DFT results

Task: estimate the r²SCAN+rVV10 result for AgBa6I3Se2 [C2/m].
Answer: energy above hull 23 meV/atom, cohesive energy 3.82 eV/atom, states at Fermi level 0.30 per eV per atom, unenhanced Sommerfeld coefficient 8.5 mJ/(mol K²), density 5.05 g/cm³ and formation energy with spin-orbit coupling -1.620 eV/atom

Task: estimate the r2SCAN result for MgHfCuIn [P4mm].
Answer: energy above hull 74 meV/atom, cohesive energy 3.74 eV/atom, states at Fermi level 0.58 per eV per atom, unenhanced Sommerfeld coefficient 5.44 mJ/(mol K²), density 8.41 g/cm³ and formation energy with spin-orbit coupling -0.152 eV/atom